Computed values

silver metagermanate in P2₁2₁2₁, Geᵢ defect, Δμ from equilibrium with the host's decomposition products
functional: r2SCAN with HSE06 band edges
remark: further charges may be stable
defect formation energy at mid-gap: 4.67 eV

TbSF in P4/nmm, F_S defect, at the allowed chemical potentials that minimize its formation energy
functional: r2SCAN with HSE06 band edges
defect formation energy at mid-gap: -0.53 eV

CaFe2O4-type strontium scandate, Zr_Sc defect, 4c site (0.08, 0.25, 0.89), most favorable growth conditions for this defect
functional: r2SCAN with HSE06 band edges
remark: further charges may be stable
defect formation energy at mid-gap: -1.42 eV

Ga2AlSb3 in I-4m2, Sb vacancy, site 2c at 0 0.5 0.25, in the growth that favours it most
functional: r2SCAN+rVV10 with HSE06 band edges
remark: further charges may be stable
defect formation energy at mid-gap: 2.54 eV

LaBi₃Te₆ in P2₁/m, V_Bi defect, 2e position (0.6, 0.25, 0.15), grown under conditions most conducive to this defect
functional: r2SCAN+rVV10 with HSE06 band edges
defect formation energy at mid-gap: 0.87 eV

Ga₂SiSe in I4̄2d, Se_Si defect, at the allowed chemical potentials that minimize its formation energy
functional: r2SCAN with HSE06 band edges
remark: further charges may be stable
defect formation energy at mid-gap: 1.08 eV

Ba₂BiSbO₆ in R3̄, K_Ba defect, at the allowed chemical potentials that minimize its formation energy
functional: r2SCAN with HSE06 band edges
defect formation energy at mid-gap: -0.57 eV

CdP2 in I4122, P vacancy, in the growth that favours it most
functional: r2SCAN with HSE06 band edges
remark: further charges may be stable
defect formation energy at mid-gap: 1.42 eV

TiSi₂O₆ in C2/c, Oᵢ defect, at the allowed chemical potentials that minimize its formation energy
functional: r2SCAN with HSE06 band edges
remark: further charges may be stable
defect formation energy at mid-gap: 3.15 eV

LuYO2(O2) in Cm, N on O's site, site 2a at 0.59 0 0.78, in equilibrium with the phases into which the crystal would decompose
functional: r2SCAN with HSE06 band edges
remark: further charges may be stable
defect formation energy at mid-gap: 4.17 eV

Sr₂CaWO₆ in P2₁/c, Hᵢ defect, at the allowed chemical potentials that minimize its formation energy
functional: r2SCAN with HSE06 band edges
remark: further charges may be stable
defect formation energy at mid-gap: 0.28 eV

o'-phosphorus pentoxide in Pnma, C_O defect, 8d site (0.13, 0.0, 0.29), growth conditions most favorable to the defect
functional: r2SCAN+rVV10 with HSE06 band edges
defect formation energy at mid-gap: 3.93 eV

Ba₅Se₄S in Immm, Hᵢ defect, at the allowed chemical potentials that minimize its formation energy
functional: r2SCAN+rVV10 with HSE06 band edges
defect formation energy at mid-gap: 1.34 eV

hexagonal Li2O2 in P63/mmc, interstitial H, in equilibrium with the phases into which the crystal would decompose
functional: r2SCAN with HSE06 band edges
defect formation energy at mid-gap: 0.57 eV

Y₂OS₂ in P2₁/c, V_O defect, at the allowed chemical potentials that minimize its formation energy
functional: r2SCAN with HSE06 band edges
remark: further charges may be stable
defect formation energy at mid-gap: 0.61 eV

SrCaSi in Pnma, Li on Ca's site, in the growth that favours it most
functional: r2SCAN with HSE06 band edges
defect formation energy at mid-gap: 0.39 eV

sulvanite-type copper tantalum telluride, Hᵢ defect, at the allowed chemical potentials that minimize its formation energy
functional: r2SCAN+rVV10 with HSE06 band edges
defect formation energy at mid-gap: 1.78 eV

yttrium thiophosphate in I4₁/acd, Ca_Y defect, 8a site (0, 0.25, 0.38), most favorable growth conditions for the defect
functional: r2SCAN with HSE06 band edges
defect formation energy at mid-gap: -0.06 eV

Sr₂TeF₂ in I4/mmm, F_Te defect, at the allowed chemical potentials that minimize its formation energy
functional: r2SCAN with HSE06 band edges
defect formation energy at mid-gap: 0.47 eV

Ca9CdO10 in C2/m, interstitial H, in the growth that favours it most
functional: r2SCAN with HSE06 band edges
defect formation energy at mid-gap: 1.33 eV

Na₂MgSi₅O₁₂ in P2/c, Al_Mg defect, at the allowed chemical potentials that minimize its formation energy
functional: r2SCAN with HSE06 band edges
remark: further charges may be stable
defect formation energy at mid-gap: 0.35 eV

MgZnSe₂ in R3m, Hᵢ defect, at the allowed chemical potentials that minimize its formation energy
functional: r2SCAN+rVV10 with HSE06 band edges
defect formation energy at mid-gap: 1.78 eV

NaZnPO4 in P21/c, Zn on Na's site, in the growth that favours it most
functional: r2SCAN with HSE06 band edges
defect formation energy at mid-gap: -0.04 eV

KBaYSi2O7 in P21/c, K vacancy, in the growth that favours it most
functional: r2SCAN with HSE06 band edges
remark: further charges may be stable
defect formation energy at mid-gap: -0.20 eV

X2-yttrium orthosilicate, V_Si defect, at the allowed chemical potentials that minimize its formation energy
functional: r2SCAN with HSE06 band edges
defect formation energy at mid-gap: 4.31 eV

SrMg₂N₂ in P3̄m1, V_N defect, at the allowed chemical potentials that minimize its formation energy
functional: r2SCAN with HSE06 band edges
remark: further charges may be stable
defect formation energy at mid-gap: 1.22 eV

Be₂Ge₂AsP₃ in C2, Hᵢ defect, at the allowed chemical potentials that minimize its formation energy
functional: r2SCAN with HSE06 band edges
defect formation energy at mid-gap: 1.92 eV

CdGaPS in R3m, P_S defect, at the allowed chemical potentials that minimize its formation energy
functional: r2SCAN with HSE06 band edges
remark: further charges may be stable
defect formation energy at mid-gap: 0.60 eV

antifluorite sodium selenide, V_Na defect, at the allowed chemical potentials that minimize its formation energy
functional: r2SCAN+rVV10 with HSE06 band edges
remark: further charges may be stable
defect formation energy at mid-gap: 0.64 eV

germanium monosulfide in P2₁/m, O_S defect, at the allowed chemical potentials that minimize its formation energy
functional: r2SCAN+rVV10 with HSE06 band edges
remark: The perfect crystal gains by a distortion that a defect or a carrier set off in another calculation, so it is probably unstable at 0 K, and these numbers are for the undistorted form
defect formation energy at mid-gap: 0.82 eV

WMoSe₄ in P6̄m2, Moᵢ defect, at the allowed chemical potentials that minimize its formation energy
functional: r2SCAN+rVV10 with HSE06 band edges
remark: further charges may be stable
defect formation energy at mid-gap: 4.25 eV

BaAs₂O₆ in C2/c, F_O defect, 8f site at (0.18, 0.38, 0.04), most favorable growth conditions for the defect
functional: r2SCAN with HSE06 band edges
defect formation energy at mid-gap: 0.57 eV